{"compound": "Al₀.₆Si₀.₄O₀.₃₈N₀.₈₈/4H-SiC interface", "method": "dielectric-dependent PBE0", "remark": "a learned potential made the glass", "calculated band gap of the dielectric [eV]": 4.968}
{"compound": "SiO₁.₄₅N₀.₃₆/Ge interface", "method": "dielectric-dependent PBE0", "remark": "a learned potential made the glass; this method failed its lab check", "calculated band gap of the dielectric [eV]": 7.396}
{"compound": "Hf₀.₆Tb₀.₄O₁.₈/4H-SiC interface", "method": "dielectric-dependent PBE0", "remark": "a learned potential made the glass; 4f levels left out", "calculated band gap of the dielectric [eV]": 6.01}
{"compound": "B₀.₉Nb₀.₁O₁.₆/GaN interface", "method": "dielectric-dependent PBE0", "remark": "a learned potential made the glass", "calculated band gap of the dielectric [eV]": 7.964}